Calculated properties

Task: estimate the a learned potential, Reuss's bound at 300 K, on a structure that the potential relaxed and DFT didn't result for Ga3Ni8NbMg3Ge [Pm-3m].
Answer: Reuss bulk modulus at 300 K by a learned potential 132.5 GPa